Simulation summary

Crystal; Space group; Theory; Resistivity at 300 K of a square wire 8 nm wide in r2SCAN [μΩ cm]
Zr4N3; P63/mmc; DFT-r2SCAN; 39.8
tetragonal BC4Zr5; I4/m; DFT-r2SCAN; 23.6
tetragonal Ag2LiSb; I4/mmm; DFT-r2SCAN; 45.3
PtIrO2; R-3m; DFT-r2SCAN; 14.4